DFT results

Q: What does r²SCAN give for CdCuPS4 (space group Pna21, #33)?
A: The cell volume per atom is 21 Å³/atom.

Task: estimate the r²SCAN result for Li2B2S5 (space group Cmcm, #63).
Answer: crystal density 1.82 g/cm^3, E_compound − E_competing phases 7 meV/atom and crystal binding energy relative to isolated atoms 4.19 eV per atom

Task: estimate the MACE-MPA-0+D3(BJ) (machine-learned potential) result for a sheet of rhombohedral WS2 (2L).
Answer: energy of cleavage 0.5 J/m^2

Task: estimate the r2SCAN+rVV10 result for PtTa (space group P4/mmm, #123).
Answer: crystal density 19.55 g/cm^3, E_compound − E_competing phases -22 meV/atom, crystal binding energy relative to isolated atoms 7.93 eV per atom and density of states at the Fermi energy 0.49 per eV per atom